- Nd5NSe4 [C2/m]: PBEsol cell volume (40 atoms) 951.6 Å³
- Ti$_{4}$V$_{4}$Mo$_{3}$ [C2/m, monoclinic]: r2SCAN cell volume V (22 atoms) 336.6 Å³
- LaInO$_{3}$ [R$\bar{3}$c, rhombohedral]: MACE-MPA-0 (machine-learned potential) cell volume (hexagonal axes, 30 atoms) 432.3 Å³
- Sr$_{2}$Bi$_{2}$NiTe$_{2}$O$_{12}$ [R$\bar{3}$, rhombohedral]: r2SCAN unit-cell volume (hexagonal axes, Z = 3) 732.4 Å³
- Hf$_{2}$ZrGeO$_{8}$ [C222, orthorhombic]: r2SCAN cell volume V 314.0 Å³, number of atoms in the cell 24, volume per atom 13.08 Å³
- Cs$_{2}$Pt$_{3}$Ge$_{3}$ [Cmcm, orthorhombic]: r2SCAN unit cell volume (Z = 4) 871.7 Å³
- MnFeCo$_{2}$ [P2/m, monoclinic]: PBEsol unit cell volume 43.70 Å³, number of formula units Z 1
- PdAu$_{2}$TiO$_{6}$ [C2/m, monoclinic]: rev-vdW-DF2 volume of the unit cell 251.0 Å³, number of atoms in the cell 20, volume per atom 12.55 Å³